DFT results

NaLi2P (Fm-3m) by r2SCAN+rVV10, at 300 K with vibrations => vibrationally corrected r²SCAN volume at 300 K 15.47 Å^3/atom